Simulation summary

Cs4VMo3(SO4)8 [P-3] by r2SCAN+U (remark: the magnetic order is undecided) → total magnetic moment 11.00 μB/formula unit
Fe2S3N [Cc, #9] by HSE12s (remark: another spin order may be lower) → magnetic moment 1.00 μB/formula unit
NaCdAs [P4/nmm, #129] by PBE → magnetic moment per formula unit 0.00 μB
LiPt [R-3m, #166] by r²SCAN → net magnetic moment 0.00 μB per formula unit